Computed values

formula, space group, functional, remark, net magnetization [μB/atom]
Fe(OH)Br, C2/m, r2SCAN+U+rVV10, -, 0.00
CsLa₃Eu₂, No. 164, r2SCAN+rVV10, -, 0.00
TiO₂(B), No. 12, r2SCAN+U+rVV10, -, 0.00
Ba₂Gd₅Sb₃Te₄, No. 139, DFT-r2SCAN, -, 0.00
Sr₆Pd₂In, No. 71, DFT-r2SCAN, -, 0.10
ScZrAgIn, No. 216, DFT-r2SCAN, -, 0.30
Cu₂CdSiS₄, No. 12, r2SCAN+rVV10, -, 0.00
Mn₇SiO₁₂, No. 142, revPBE+D3, D3 may have made this false; in its own antiferromagnetic order, 0.00